Calculated properties

Within DFT-r2SCAN, Au1 Ba4 In2 (I4/mmm) is found to have an Au local moment of 0.03 μ_B and an In local moment of 0.04 μ_B.

Ca2 P2 S6 (P2_1/c) was studied in DFT-r2SCAN, where its specific heat c_v at 298 K equals 0.638 J g⁻¹ K⁻¹.

Cs2 Nb1 Te5 Ti2 (P-6m2) (double counting: fixed, bands: r2scan, kelvin: 600) was studied in r2SCAN+DMFT at 600 K with a fixed double counting, where its magnetic-ion character at the poorer band edge in DMFT, set to 0 if gapless or if a wide band determines the gap equals 0.00 %.

Within DFT-r2SCAN, Ba1 Ca2 O7 Ti2 (I4/mmm) is found to have a 5p-projected electron count per Ba site in the occupied bands of 5.9, a Ba 5p-band center vs. VBM (occupied states) of -10.19 eV, a 3d-projected electron count per Ti site in the occupied bands of 2.0, a Ti 3d-band center vs. VBM (occupied states) of -3.25 eV, a 2p-projected electron count per O site in the occupied bands of 5.1 and an O 2p-band center vs. VBM (occupied states) of -2.14 eV.

Cu1 Dy1 Sn1 (P6_3mc) was studied in r2SCAN with spin–orbit coupling (remark: The undoped crystal's own electrons and holes change the coefficient by 10 μV/K or more up to 10²⁰ per cm³ at 300 K, up to 10²⁰ at 600 K and up to 10²¹ at 900 K, and the second set's often at heavier doping and lower temperature too. Those values, of which some even have their sign reversed, hang on the overlap, and on giving electrons and holes the same relaxation time. r2SCAN can close a real gap. In the DFT code and without spin-orbit coupling, HSE06 gives these bands no gap), where its intrinsic a-axis thermopower at room temperature equals -13 μV K⁻¹, its intrinsic a-axis thermopower at 600 K equals -24 μV K⁻¹, its intrinsic a-axis thermopower at 900 K equals -30 μV K⁻¹, its Seebeck tensor component S_cc at room temperature without doping equals -16 μV K⁻¹, its Seebeck tensor component S_cc at 600 K without doping equals -28 μV K⁻¹ and its Seebeck tensor component S_cc at 900 K without doping equals -34 μV K⁻¹.

Within DFT-r2SCAN, Ba1 N1 Pd1 (P4_2/mmc) is found to have an average Bader charge of Ba of 1.36 e, an average Bader charge of Pd of -0.08 e and an average Bader charge of N of -1.27 e.

Ge1 Pt1 Si1 Sr1 (Cmcm) was studied in DFT-r2SCAN, where its orbital-resolved DOS at E_F for Sr 4d (eV⁻¹ per Sr atom) equals 0.35, its orbital-resolved DOS at E_F for Pt 5d (eV⁻¹ per Pt atom) equals 0.26, its orbital-resolved DOS at E_F for Ge 4s (eV⁻¹ per Ge atom) equals 0.064, its orbital-resolved DOS at E_F for Ge 4p (eV⁻¹ per Ge atom) equals 0.37 and its orbital-resolved DOS at E_F for Si 3p (eV⁻¹ per Si atom) equals 0.37.

Nb2 Pt1 S2 Se4 (C2/m) was studied in r2SCAN+rVV10, where its EFG V_zz (Nb) equals 4.55 ×10²¹ V/m², its asymmetry parameter η of the Nb EFG tensor equals 0.64, its Nb quadrupolar coupling constant C_Q (absolute value) equals 35.2 MHz, its maximum niobium nuclear quadrupole resonance (NQR) frequency equals 5.67 MHz, its EFG V_zz (S) equals 6.66 ×10²¹ V/m² and its asymmetry parameter η of the S EFG tensor equals 0.06.

Sb1 Se1 Te1 (C2/m) was studied in DFT-r2SCAN, where its heat of formation equals -0.18 eV per atom.

Within r2SCAN+U, CaMn(SO4)2 (P-3m1) is found to have a m_e* of 1.90 m₀.

Al1 Cs1 O8 W2 (P-3m1) was studied in DFT-r2SCAN, where its energy above hull (E_hull) equals 23 meV/atom, its E_coh equals 6.14 eV per atom, its D_calc equals 4.96 g/cm3 and its SOC-corrected formation energy equals -2.557 eV per atom.

Within PET-OMat-S (machine-learned potential), Mo3 Ni1 Rh2 (P-6m2) is found to have a heat of formation of -0.01 eV per atom.

NbVO4 (P21/c) was studied in r2SCAN+U, where its V quadrupolar coupling constant C_Q (absolute value) equals 9.25 MHz and its maximum vanadium nuclear quadrupole resonance (NQR) frequency equals 1.97 MHz.

H10 O8 S1 (P-42_1c) was studied in r2SCAN+rVV10, where its electron mass m* in the basal (ab) plane equals 0.53 m₀ and its electron effective mass along the c axis equals 0.57 m₀.

Within DFT-r2SCAN, Cu5 Mn1 Sn2 (P4/mmm) is found to have an optical absorption per unit volume of a small spherical particle in water between 400 and 700 nm of 18 μm²/μm³ and an optical absorption per unit volume of a small spherical particle in water between 700 and 1350 nm of 4.1 μm²/μm³.

P-3m1 CaMg2Sb2(0001) on I4/mmm Th2N2Te(103) was studied in r2SCAN+rVV10 with HSE06 band edges, where its valence-band offset (CaMg2Sb2 minus Th2N2Te) equals 0.88 eV and its conduction-band offset (CaMg2Sb2 minus Th2N2Te) equals 0.00 eV.

Cl6 K1 Np1 V1 (P-31c) was studied in r2SCAN+U, where its mean Bader basin volume V_Bader of K equals 22.4 Å^3, its mean Bader basin volume V_Bader of Np equals 21.4 Å^3, its mean Bader basin volume V_Bader of V equals 11.6 Å^3 and its mean Bader basin volume V_Bader of Cl equals 34.4 Å^3.

Within DFT-r2SCAN, Au1 C1 Ti2 (R-3m) (remark: metallic, and in good metals electrons carry most of the heat) is found to have a Wiedemann–Franz electronic thermal conductivity at room temperature of 20 W/(m·K), a Pugh's ductility index (B/G) of 2.18, a longitudinal acoustic velocity of 5.50 km s⁻¹, a shear-wave speed c_s of 2.94 km s⁻¹, a mean sound velocity v_m of 3.28 km s⁻¹, a Debye temperature of 406 K and a minimum lattice thermal conductivity κ_min of 1.1 W/(m·K).

Ag1 Br5 K6 (C2/m) was studied in r2SCAN+rVV10, where its heat of formation equals -1.59 eV per atom.

Within DFT-HSE06, CuTaO3 (R-3c) (temperature: 300) is found to have a maximum directional lattice thermal conductivity κ_lat at room temperature (BTE with HSE06 force constants) of 6.18 W/(m·K), a mean lattice contribution to the thermal conductivity at room temperature with all elements monoisotopic (Boltzmann equation, HSE06) of 5.48 W/(m·K), a HSE06-BTE ratio of four-phonon to total scattering for heat-conducting modes at room temperature of 17.9 %, a Λ at κ_cum/κ_L = 0.5 (HSE06 phonon BTE, 300 K) of 9.5 nm, an a-axis lattice thermal conductivity at room temperature (BTE, HSE06) of 5.10 W/(m·K) and a lattice thermal conductivity κ_b at room temperature from HSE06 BTE calculations of 5.10 W/(m·K).

Ca2Ge (Pnma) was studied in r2SCAN with spin–orbit coupling (remark: The undoped crystal's own electrons and holes change the coefficient by 10 μV/K or more up to 10¹⁸ per cm³ at 600 K and up to 10¹⁹ at 900 K, and the second set's often at heavier doping and lower temperature too. Those values, of which some even have their sign reversed, hang on the gap, and on giving electrons and holes the same relaxation time. r2SCAN usually makes a gap too narrow. HSE06 gives these bands a gap of 0.74 eV), where its intrinsic a-axis thermopower at room temperature equals 720 μV K⁻¹, its intrinsic a-axis thermopower at 600 K equals 363 μV K⁻¹, its intrinsic a-axis thermopower at 900 K equals 196 μV K⁻¹, its intrinsic b-axis thermopower at room temperature equals -988 μV K⁻¹, its intrinsic b-axis thermopower at 600 K equals -554 μV K⁻¹ and its intrinsic b-axis thermopower at 900 K equals -406 μV K⁻¹.

A substitutional Cr impurity at the Sn site in As3 Mg2 P1 Sn2 (C2) was studied in r2SCAN+rVV10 with HSE06 band edges, where its full width at half maximum of the emission band at room temperature for hole capture at charge -1 equals 0.23 eV.

Within BLYP, a substitutional Ga impurity at the Ge site in Au7 Ge2 K4 (R-3m) (1 in 4) is found to have a N(E) within ~0.4 eV of E_F of 0.237 states/eV per atom.

Within rev-vdW-DF2, 1T-GeS2 is found to have a heat of formation of -0.26 eV per atom. In experiments on GeS2 (phase not stated), the formation enthalpy is -125.4 kJ/mol (298 K).